Simulation summary

crystal, symmetry, functional, result
rhombohedral Mg3HgS2Se2, No. 160, PBEsol, "unit cell volume (hexagonal axes, 24 atoms) 600.5 Å³"
orthorhombic HfAl4GeSb, No. 25, r2SCAN, conventional cell volume (Z = 2) 297.2 Å³
orthorhombic ZnAsP, No. 24, r2SCAN, unit cell volume (12 atoms) 239.2 Å³
orthorhombic Be2SbTaAs4, No. 25, r2SCAN, cell volume V 178.2 Å³; number of formula units Z 1
hexagonal InSc3N4, No. 187, PET-MAD-S 1.6 (machine-learned potential), unit cell volume (8 atoms) 109.3 Å³
monoclinic LaSc2NbS6, No. 14, r2SCAN+rVV10, unit cell volume (80 atoms) 1705 Å³; volume per atom 21.31 Å³
rhombohedral Ni3Te4, No. 166, HSE06, "unit cell volume (hexagonal axes, 21 atoms) 420.7 Å³"
tetragonal NbAu, No. 123, HSE06, unit-cell volume (Z = 1) 34.52 Å³
Ba2NiTeO6, R-3m, PBE, conventional cell volume (hexagonal axes) 862.8 Å³; number of formula units Z 6
trigonal Ba3As2S8, No. 164, PBEsol+D3(BJ), conventional cell volume (Z = 1) 321.3 Å³
monoclinic Ba2Gd2Co4O11, No. 10, r2SCAN+U, conventional cell volume (Z = 1) 232.8 Å³; volume per atom 12.25 Å³
RuAl12, Im-3, r2SCAN, unit cell volume (26 atoms) 416.0 Å³; volume per atom 16.00 Å³